DFT results

crystal; space group; system; functional; remark; result
tetragonal Rh2Mo5Ta; P-4m2, tetragonal; -; MACE-MPA-0 (machine-learned potential); -; min. optical phonon freq. at Γ (imag. as negative) 67.88 cm⁻¹
baddeleyite (ZrO2); -; C substituting for O paired with a F interstitial defect (C_O–F_i); r2SCAN; "C_O–F_i(+4) can rearrange into a lower defect; C_O–F_i can rearrange into a lower defect; F_i can rearrange into a lower defect"; binding energy (C_O⁵⁺ + F_i¹⁻ -> (C_O–F_i)⁴⁺, energy cost of separating the pair) 2.52 eV
orthorhombic VCoCs2Se4; Fddd, orthorhombic; -; r²SCAN+rVV10 shifted to the HSE06 gap; -; "real part of the refractive index for E ∥ a at 589 nm 2.72; b-axis refractive index at 589 nm 2.52; real part of the refractive index for E ∥ c at 589 nm 2.52"
triclinic Lu8Si4O21; P1, triclinic; -; PBE0; -; atomic volume 12.8 Å^3/atom
tetragonal WTi2; I4/mmm, tetragonal; -; r2SCAN; -; "Re εr at 633 nm wavelength -1.8; imaginary part of the dielectric function at 633 nm 22"
rhombohedral ScYTeSe; R3m, rhombohedral; -; r2SCAN; -; "main component Vzz of the EFG tensor at Y -0.39 ×10²¹ V/m²; Y-site field-gradient asymmetry parameter 0.00; main component Vzz of the EFG tensor at Sc -0.19 ×10²¹ V/m²; Sc-site field-gradient asymmetry parameter 0.00; absolute value of eQV_zz/h at the scandium nucleus 1.01 MHz; highest-frequency Sc NQR line 0.216 MHz"
In2ZrF11; Ibam; -; r2SCAN; -; effective mass of electrons 31.00 mₑ
WGe2/c-BN (110); -; -; r²SCAN with HSE06 band edges; this method failed its lab check; "Schottky barrier to the conduction band 3.16 eV; Schottky barrier to the valence band 2.62 eV"
orthorhombic ordered Ge0.5Si0.5O2; Cmmm, orthorhombic; external pressure of 3 GPa; B1WC; -; computed energy gap 5.07 eV
orthorhombic Zn2BaO3; Immm, orthorhombic; -; PBEsol; -; E_f -1.87 eV per atom
tetragonal Rh2CrSc; P4/mmm, tetragonal; -; r2SCAN; -; "volume-normalised absorption cross-section of a small spherical particle in water over 400–700 nm 17 μm²/μm³; volume-normalised absorption cross-section of a small spherical particle in water over 700–1350 nm 5.3 μm²/μm³"
Cu2HgMnSe4; I-42m; -; r2SCAN; -; "plasma energy 2.41 eV; r.m.s. Fermi speed 3.72 ×10⁵ m/s; resistivity–mean free path product (ρλ) 34.7 ×10⁻¹⁶ Ω m²; ħω_p,min 2.38 eV; maximum Drude plasma frequency 2.43 eV; best-axis ρλ 33.3 ×10⁻¹⁶ Ω m²"